Calculated properties

EAM (force field) predicts that Ta5Fe (space group P4/mmm) has a unit cell volume of 99.88 Å³, a number of atoms in the cell of 6 and a volume per atom of 16.65 Å³. GFN1-xTB (tight binding) predicts that SnGeSi10 (space group Pm) has a unit cell volume (Z = 1) of 273.6 Å³. r²SCAN predicts that Rb2BaI4 (space group I-42d) has a unit cell volume (Z = 4) of 1260 Å³. PET-OMat-S (machine-learned potential) predicts that MgHg2Zn2Te5 (space group R3m) has a unit cell volume (hexagonal axes) of 1003 Å³ and a number of formula units Z of 3. PBE predicts that SnSi3O8 (space group Cmmm) has a unit cell volume (24 atoms) of 219.8 Å³ and a volume per atom of 9.157 Å³. PBE predicts that ordered Ga0.4Al0.6Sb0.8As0.2 (space group R3m) has a unit cell volume (hexagonal axes) of 863.5 Å³ and a number of atoms in the cell of 30. PET-OMAD-S (machine-learned potential) gives CsKBrI (space group R3m) a unit cell volume (hexagonal axes) of 533.3 Å³ and a number of formula units Z of 3. r²SCAN predicts that Zn2TaN3 (space group Cmc2_1) has a unit cell volume (Z = 4) of 301.9 Å³ and a volume per atom of 12.58 Å³. r²SCAN predicts that VFeB2 (space group Pmc2_1) has a unit cell volume (Z = 2) of 68.80 Å³ and a volume per atom of 8.600 Å³. r²SCAN gives LaNiSiH (space group P3m1) a unit cell volume (4 atoms) of 64.28 Å³. MACE-MPA-0 (machine-learned potential) gives CaCuOTe (space group Cmcm) a unit cell volume of 303.8 Å³, a number of atoms in the cell of 16 and a volume per atom of 18.99 Å³. r2SCAN+rVV10 predicts that Ba3CdGa (space group Cmcm) has a unit cell volume of 807.4 Å³, a number of atoms in the cell of 20 and a volume per atom of 40.37 Å³.